orthorhombic HfRuTiN3 (space group Imm2)
functional: PBEsol
volume of the unit cell: 127.7 Å³
number of formula units Z: 2